MgZnTeSe (R3m, rhombohedral) was studied in r²SCAN+rVV10 and r²SCAN, where its largest longitudinal e equals 0.17 C/m², its largest longitudinal d equals 3.0 pC/N, its largest shear d equals 4.5 pC/N, its size of hydrostatic d equals 0.3 pC/N, its largest longitudinal g equals 40.2 mV m/N and its largest thickness coupling k2 equals 0.5 %.
Within SCAN, CrSbO4 (Cmmm, orthorhombic) is found to have a volume of 10.8 Å³ per atom.
Interstitial H in alpha-V2O5 (Pmmn) was studied in r²SCAN+rVV10 with HSE06 band edges, where its emission width at 300 K (hole capture at charge 0) equals 0.41 eV.
Within a learned potential, harmonic, on a structure that the potential relaxed and DFT didn't, PrPt2 (Fd-3m) is found to have a lowest optical phonon at Γ (negative if imaginary) by a learned potential of 54 cm⁻¹, a highest phonon at Γ without the LO shift by a learned potential of 222 cm⁻¹, a lowest phonon among the waves that double the cell (negative if imaginary) by a learned potential of 47 cm⁻¹, a most imaginary phonon (negative, or 0 if there is none) by a learned potential of 0 cm⁻¹, a top of the phonon spectrum by a learned potential of 222 cm⁻¹ and a mean phonon frequency by a learned potential of 111 cm⁻¹.
the (100) TiRu4Ge3 surface (I4/mmm, tetragonal) (film 6.4 angstroms in thickness) was studied in r2SCAN, where its density of states within about 0.2 eV of the Fermi level equals 0.610 states/eV per atom.
The (010) surface of HfAs (Cmcm) (9.7 Å film) was studied in r²SCAN+SOC, where its density of states within about 0.2 eV of the Fermi level equals 0.562 states/eV per atom.
CrFe5Tl2 (I4/mmm, tetragonal) was studied in PBEsol, where its lowest optical phonon at the zone centre (negative if imaginary) equals 79.16 cm⁻¹.
BaTl2Se2O8 (R-3m) was studied in LDA, where its mean electron effective mass equals 0.75 electron masses.
The (11-2) surface of Sr2Ca(BO3)2 (C2/m) (ending in O over SrO) was studied in r2SCAN, where its outer atoms move out from slab middle (O) equals -1.25 Å.
Within r²SCAN with HSE06 band edges, In on Y's site in YInF6 (Fm-3m) (in the growth that favours it most) is found to have a formation energy with Fermi level in mid gap of -0.09 eV.
Within HSE06 with spin–orbit coupling, electrons in LaScO2S (P4mm) is found to have a highest power factor over relaxation time (with a coefficient of at least 100 microvolt per K, 300 K) of 7.1 ×10¹⁰ W/(m K² s).
Within r2SCAN, LaMgCuP2 (P3m1, trigonal) (remark: signs depend on the cell's orientation) is found to have an ions' part of the Pockels coefficient (r13) of -1.84 pm/V, an ions' part of the Pockels coefficient (r51) of -1.62 pm/V, an ions' part of the Pockels coefficient (r33) of -1.20 pm/V and an ions' part of the Pockels coefficient (r22) of 0.68 pm/V.
the (10-10) NaTb(SO4)2·H2O surface (P3_121, trigonal) (terminated by half a plane of H over half a plane of H, O (out of OH) and O, from the bulk band edges) was studied in r2SCAN (remark: 4f levels left out), where its surface electron affinity equals 0.57 eV.
Within r2SCAN, Ca2Pd3Ag (R-3m) (remark: metallic, and in good metals electrons carry most of the heat) is found to have an electronic thermal conductivity by Wiedemann Franz at 300 K of 72 W/(m K), a bulk over shear modulus of 2.53, a longitudinal sound speed of 4.45 km/s, a transverse sound speed of 2.27 km/s, a mean sound speed of 2.54 km/s, a Debye temperature of 281 K and a minimum lattice thermal conductivity of 0.69 W/(m K).
Within r²SCAN+rVV10 shifted to the HSE06 gap, Cd2TeS (R3m, rhombohedral) is found to have a refractive index at 589 nm (across c) of 2.63 and a refractive index at 589 nm (along c) of 2.77.
the Al0.875Ga0.125As0.5Sb0.5/In0.25Al0.75As0.6875Sb0.3125 interface, (001) orientation, at the in-plane lattice constant of InP was studied in HSE06 with spin–orbit coupling, where its electron barrier from the first layer into the second equals -0.014 eV, its hole barrier from the first layer into the second equals 0.026 eV, its calculated first layer's gap equals 1.558 eV and its calculated second layer's gap equals 1.570 eV.
Within r²SCAN+rVV10, Bi6SnTe10 (R-3m, rhombohedral) is found to have a field gradient Vzz (Sn) of 0.62 ×10²¹ V/m² and a field gradient's asymmetry (Sn) of 0.00.
SnSi3O8 (P2/m, monoclinic) was studied in PBEsol, where its volume equals 8.9 Å³ per atom.
NbNi2Se3 (P2_1/m, monoclinic) was studied in r²SCAN+rVV10, where its states at the Fermi level equals 0.59 per eV per atom.
Within r2SCAN, the (010) CaLaFe2O6 surface (Pmn2_1, orthorhombic) (terminated by 2 O over Ca) is found to have an outer atoms move out from slab middle (O) of -0.22 Å.
Within r2SCAN, Sr2ZnUO6 (P21/c) is found to have a field gradient Vzz (Sr) of -4.43 ×10²¹ V/m², a field gradient's asymmetry (Sr) of 0.53, a quadrupole coupling size (Sr) of 32.7 MHz, a highest NQR line (Sr) of 5.32 MHz, a field gradient Vzz (Zn) of -0.47 ×10²¹ V/m² and a field gradient's asymmetry (Zn) of 0.77.
C incorporated on the O sublattice in In2TeO6 (P321, trigonal) (at (x, y, z) = (0.09, 0.21, 0.22), Wyckoff 6g) was studied in HSE06 (remark: further charges may be stable), where its transition level above valence band (+4/+2) equals 2.52 eV, its transition level below conduction band (+4/+2) equals 0.57 eV, its transition level above valence band (+2/0) equals 2.72 eV and its transition level below conduction band (+2/0) equals 0.36 eV.
Li2In2SiSe6 (Cc) was studied in r²SCAN+rVV10 with HSE06 band edges, where its p type limit above valence band equals 0.52 eV and its n type limit below conduction band equals 0.23 eV.
CdNpO2(TeO3)2 (C2/m) was studied in HSE06, where its sizes of the largest moments within atomic spheres (Np) equals 0.81 μB.
Within r2SCAN, MgAlON (Pca21) (at 300 K) is found to have a lattice thermal conductivity of 69 W/(m K), an isotopically pure lattice thermal conductivity of 73 W/(m K), a lattice thermal conductivity in 100 nm grains of 33 W/(m K), a lattice thermal diffusivity of 28 mm²/s, an isochoric heat capacity of 2.48 MJ/(m³ K) and a heat capacity weighted anharmonic linewidth percent of frequency of 0.34.
Within r2SCAN, PbCdSn2Se4 (Pmmm, orthorhombic) (sheared by +1.12% between the [100] and [010] axes) is found to have an energy relative to the unstrained cell of 0.142 meV/atom and a shear stress of 0.157 GPa.
Within r2SCAN, Zr8Si (I4/mmm) is found to have a formation energy of -0.14 eV per atom.
As measured, LuVO4 (I41/amd) has a thermal conductivity of 8 W/(m K) (single crystal, along c, undoped, approximate literature average). As measured, LuVO4 (zircon type, I41/amd) has a thermal conductivity of 9.77 W/(m K) (along c). scheelite-type LuVO4 (at T = 300 K) was studied in r2SCAN, where its lattice thermal conductivity (a) equals 6.5 W/(m K), its lattice thermal conductivity (b) equals 6.5 W/(m K) and its lattice thermal conductivity (c) equals 5.3 W/(m K).
V5Ni (Cmmm, orthorhombic) (under 6 GPa pressure) was studied in HSE06, where its calculated band gap equals 0.00 eV.
Within RPBE, InAlP2 (I-42d, tetragonal) is found to have a formation energy of -0.43 eV per atom.
Within r2SCAN, GdTiO3Cl (C2/m) is found to have a formation energy of -3.37 eV per atom.
Within r²SCAN+rVV10 with HSE06 band edges, Mg incorporated on the As sublattice in As2Se3 (C2/m, monoclinic) (Wyckoff 4i, x = 0.3, y = 0, z = 0.86, growth conditions giving the defect its lowest formation energy) is found to have a formation energy with Fermi level in mid gap of 0.02 eV.